DFT (LDA) run on Hg2 Mg2 Se3 Te1 (P-4m2, #115), biaxial ε∥ = +0.8%, (100) plane finished: lowest optical phonon at the zone centre (negative if imaginary) = 16.39 cm⁻¹
DFT (r2SCAN) run on Ca2 Cu1 N2 (I4/mmm, #139) finished: nearest neighbours (Cu–N) = 1.79 Å, nearest neighbours (Ca–N) = 2.43 Å
r2SCAN+rVV10 run on C6H8N10O10 (P-1, #2) finished: elastic constant (C44) = 11.7 GPa, elastic constant (C55) = 20.6 GPa, elastic constant (C66) = 16.9 GPa, elastic constant (C14) = -9.8 GPa, elastic constant (C15) = -17.1 GPa, elastic constant (C16) = 16.9 GPa
DFT (r2SCAN) run on SrTiF6·2H2O (P21/c, #14) finished: energy above hull = 0.0 meV/atom, cohesive energy = 4.62 eV/atom, density = 2.96 g/cm³
DFT (r2SCAN) run on La6 Ru1 Sn2 (P-62m, #189), 99Ru Mössbauer spectrum finished: isomer shift against Ru metal (Ru) = 0.09 mm/s
r2SCAN with HSE06 band edges run on cubic BAs, interstitial arsenic (As_i), growth conditions giving the lowest defect formation energy finished: formation energy with Fermi level at valence band top (charge +1) = 7.96 eV, formation energy with Fermi level at valence band top (charge 0) = 8.28 eV, formation energy with Fermi level at valence band top (charge -1) = 9.24 eV
DFT (r2SCAN) run on CoPd5Pb2Bi2Se4 (C2) finished: magnetic moment = 0.12 μB/atom
DFT (r2SCAN) run on Au3 Nb1 Zn2 (P4/mmm, #123) finished: field gradient Vzz (Nb) = 6.18 ×10²¹ V/m², field gradient's asymmetry (Nb) = 0.00, quadrupole coupling size (Nb) = 47.9 MHz, highest NQR line (Nb) = 7.98 MHz, field gradient Vzz (Zn) = -0.63 ×10²¹ V/m², field gradient's asymmetry (Zn) = 0.00
DFT (r2SCAN) run on Pb2 S3 (P21/c, #14), pressure: 1 GPa finished: longest distance from S to its first shell of neighbours = 3.300 Å, change in volume = -2.207 %
DFT (r2SCAN) run on Ir2 La1 Si4 (Pnma, #62) finished: formation energy = -0.77 eV/atom
DFT (r2SCAN) run on Sc5Cu4Au (P4/mmm) finished: mean Bader basin volume (Sc) = 11.5 Å³, mean Bader basin volume (Cu) = 22.4 Å³, mean Bader basin volume (Au) = 27.2 Å³
DFT (r2SCAN) run on TaRh3Ge3 (Ia-3d) finished: calculated band gap = 0.00 eV
r2SCAN + spin-orbit coupling run on Al1 C1 Y1 (Cmcm, #63) (remark: The undoped crystal's own electrons and holes change the coefficient by 10 μV/K or more up to 10²¹ per cm³ at 300 K, up to 10²¹ at 600 K and up to 10²¹ at 900 K, and the second set's often at heavier doping and lower temperature too. Those values, of which some even have their sign reversed, hang on the overlap, and on giving electrons and holes the same relaxation time. r2SCAN can close a real gap. HSE06 gives these bands no gap) finished: undoped Seebeck coefficient (c, 300 K) = -7 μV/K, undoped Seebeck coefficient (c, 600 K) = -12 μV/K, undoped Seebeck coefficient (c, 900 K) = -16 μV/K
hybrid DFT (HSE06) run on Ag1 C1 Lu2 (R-3m, #166) finished: calculated band gap = 0.00 eV
r2SCAN+rVV10 run on CdBeTe2 (Pmc21) finished: rms displacement at 298 K (Cd, a) = 0.136 Å, rms displacement at 298 K (Cd, b) = 0.128 Å, rms displacement at 298 K (Cd, c) = 0.125 Å, rms displacement at 298 K (Be, a) = 0.124 Å, rms displacement at 298 K (Be, b) = 0.121 Å, rms displacement at 298 K (Be, c) = 0.115 Å
DFT (r2SCAN) run on Ag2 Al9 Sr3 (Immm, #71) finished: elastic constant (C11) = 125 GPa, elastic constant (C12) = 39.8 GPa, elastic constant (C13) = 25.3 GPa, elastic constant (C22) = 102 GPa, elastic constant (C23) = 33.5 GPa, elastic constant (C33) = 114 GPa
HSE06 + spin-orbit coupling run on Ba1 S3 Sn2 (P21/m, #11) finished: undoped conductivity over relaxation time (best conducting, 900 K) = 0.00012 ×10¹⁸ per Ω m s, undoped conductivity over relaxation time (second, 900 K) = 4.8e-05 ×10¹⁸ per Ω m s, undoped conductivity over relaxation time (third, 900 K) = 3.1e-05 ×10¹⁸ per Ω m s
DFT (r2SCAN) run on Pt2 Si1 (P-62m, #189) finished: mean Bader basin volume (Pt) = 17.7 Å³, mean Bader basin volume (Si) = 8.4 Å³
DFT (PBEsol) run on Bi1 Rb1 S2 (R3m, #160) finished: electron effective mass = 0.22 m_e
DFT (r2SCAN) run on Au3 Mg4 Zn1 (P4/mmm, #123) finished: absorption of a small sphere in water (400 to 700 nm) = 6.7 μm²/μm³, absorption of a small sphere in water (700 to 1350 nm) = 1.6 μm²/μm³
PET-OMat-S (machine-learned potential) run on SrLa2Se3 (P-3m1) finished: lowest optical phonon at the zone centre (negative if imaginary) = 80.73 cm⁻¹
DFT (r2SCAN) run on Au8 Ca3 Si3 (C2/m, #12) finished: elastic constant (C44) = 29.8 GPa, elastic constant (C55) = 21.8 GPa, elastic constant (C66) = 40.5 GPa, elastic constant (C15) = -7.4 GPa, elastic constant (C25) = -7.5 GPa, elastic constant (C35) = 6.1 GPa
PET-MAD-S 1.6 (machine-learned potential) run on In1 Ru6 V4 Zn1 (I4/mmm, #139) finished: volume = 14.1 Å³/atom
DFT (r2SCAN) run on Cu1 Ni1 Rh1 Zn1 (F-43m, #216) finished: shear modulus = 54.5 GPa, Young's modulus = 149 GPa, Poisson ratio = 0.37, density = 9.85 g/cm³, hydrostatic bulk modulus = 188 GPa, universal anisotropy index = 6.2
r2SCAN+rVV10 run on BaAu2GeSe2S2 (C2) finished: mean Bader charge (Ba) = 1.54 e, mean Bader charge (Au) = 0.02 e, mean Bader charge (Ge) = 1.20 e, mean Bader charge (Se) = -0.62 e, mean Bader charge (S) = -0.77 e
DFT (LDA) run on As1 Ba2 H1 (P4/nmm, #129) finished: calculated smallest direct gap = 0.590 eV
r2SCAN with HSE06 band edges run on In2(CN2)3 (R-3c), Sn on In's site finished: unpaired electrons (charge +1) = 0.00, unpaired electrons (charge 0) = 1, unpaired electrons (charge -1) = 0.00
DFT (r2SCAN) run on Nd(HCO2)3 (R3m) (remark: signs depend on the cell's orientation) finished: electrons' part of the Pockels coefficient (r22) = -1.11 pm/V, electrons' part of the Pockels coefficient (r51) = 0.01 pm/V, electrons' part of the Pockels coefficient (r33) = 0.31 pm/V, electrons' part of the Pockels coefficient (r13) = 0.01 pm/V
PET-MAD-S 1.6+D3(BJ) (machine-learned potential) run on Cl5 Cs2 S1 Ta1 (I4mm, #107) finished: lowest optical phonon at the zone centre (negative if imaginary) = 61.14 cm⁻¹
DFT (r2SCAN) run on LiCdN (R3m) finished: formation energy = -0.22 eV/atom
DFT (LDA) run on As3 Ga1 In3 N1 (P3m1, #156) finished: formation energy = -0.07 eV/atom
PET-OMAD-S (machine-learned potential) run on Bi1 Pd8 Sn2 (C2/m, #12), under uniaxial strain of -0.8% in the [100] direction finished: volume = 16.5 Å³/atom